r2SCAN+rVV10 gives Cu<sub>4</sub>Li<sub>2</sub>Na<sub>2</sub>S<sub>5</sub> [#166] a cell volume V (hexagonal axes) of 645.5 Å³ and a number of formula units Z of 3.

Tersoff (force field) gives Ge<sub>3</sub>Si [#12] a unit cell volume of 351.0 Å³ and a number of formula units Z of 4.

SevenNet-0 (machine-learned potential) gives Zn<sub>3</sub>Rh<sub>2</sub>Ni [#123] a unit cell volume of 80.75 Å³, a number of formula units Z of 1 and a volume per atom of 13.46 Å³.

r²SCAN predicts that AlRu<sub>2</sub>Sc<sub>3</sub> [#123] has a cell volume of 104.4 Å³ and a number of formula units Z of 1.